| Crystal | Symmetry | System | Theory | Remark | Result | observed |
|---|---|---|---|---|---|---|
| cubic Nb3Sn | - | (001)-plane biaxial strain: +1.5%, cell clamped out of plane | r2SCAN | - | density of states N(E) averaged over approximately E_F ± 0.2 eV 1.280 states/eV per atom; half-trace of the in-plane stress tensor (compression negative) 4.748 GPa | - |
| CsTlSe2 | C2/c | - | PBE | - | D_calc 4.88 g/cc; decomposition energy ΔE_d (compound minus competing phases) 5 meV atom⁻¹; cohesive energy 2.65 eV atom⁻¹ | - |
| tetragonal C3Si2Ti | I-4m2 | (001) biaxial strain, ε = +0.5% | PBE | - | calculated lowest direct bandgap 0.852 eV | - |
| rhombohedral AlCSiTa | R3m | - | PBE | - | calculated band gap 0.00 eV | - |
| cubic FeO4V | F-43m | - | PBE | - | D_calc 2.03 g/cc; cohesive energy 5.72 eV atom⁻¹ | FeO4V (phase not stated): density = 3.65 g/cm³ (crystalline phase) |
| cubic Au3Cu | Pm-3m | - | PBEsol | - | e-ph coupling constant 0.185; electron MFP at 300 K 26.98 nm | - |
| cubic NbTe4Tl3 | I-43m | - | G0W0 with the Wannier-Mott model (from r2SCAN) | - | energy of the lowest-lying direct excitonic state at the G₀W₀+BSE level 2.05 eV | - |
| hexagonal CdTe | P6_3/mmc | - | MS2 | doubtful: it includes the strain energy of another functional's geometry | formation energy from the elements -0.24 eV atom⁻¹ | CdTe (F-43m): formation enthalpy = -102 kJ/mol (293 K) |
| tetragonal Ir2Si2U | P4/nmm | - | r2SCAN | - | total magnetic moment per atom 0.00 μB/atom | - |
| cubic F3IRb4 | Pm-3m | - | PBEsol | - | conduction-band effective mass 0.47 m₀ | - |
| rhombohedral AgInS2 | R-3m | - | r2SCAN | - | electronic dielectric constant 9.45; wavenumber of the softest optical phonon 62 1/cm; highest Γ-point phonon frequency including LO–TO splitting 280 1/cm; Ag Einstein frequency (other atoms held fixed) 67 1/cm | - |
| rhombohedral AsNaNiO4 | R-3 | - | r2SCAN+rVV10 | - | D_calc 3.98 g/cc; cohesive energy 4.50 eV atom⁻¹ | - |
| cubic GaPt2Ta | Fm-3m | - | WC | - | calculated band gap 0.00 eV | - |
| tetragonal InLi2O4Y | I-4m2 | - | r2SCAN | - | total magnetic moment per atom 0.00 μB/atom | - |
| NaFeGeO4 | Pc | - | r2SCAN+U | - | largest site-resolved magnetic moment 3.82 μ_B; spontaneous magnetization 0.00 T; energy gain of the FM state over the most stable alternative spin configuration -5.2 meV per magnetic atom | - |
| FeVO3 | R-3 | transition: Curie | r2SCAN+U fit to orders, Monte Carlo | - | Curie temperature from energy mapping 550 K | FeVO3 (phase not stated): Curie temperature = 445 K (approximate; small spontaneous net moment vanishes, vibrating coil magnetometer) |